Pb2SSe [R-3m] | MACE-MPA-0 (machine-learned potential) | volume of the unit cell (hexagonal axes) 344.6 Å³ | number of formula units Z 3
InN₇Y₇ [P4/nmm] | DFT (r2SCAN) | volume of the unit cell 472.5 Å³ | number of atoms in the cell 30 | volume per atom 15.75 Å³
Li₂Zn [Cmcm] | OFR2 | volume of the unit cell 180.8 Å³ | number of atoms in the cell 12
O₃PbTi [I4/mcm] | DFT (PBEsol) | volume of the unit cell 241.1 Å³ | number of atoms in the cell 20 | volume per atom 12.05 Å³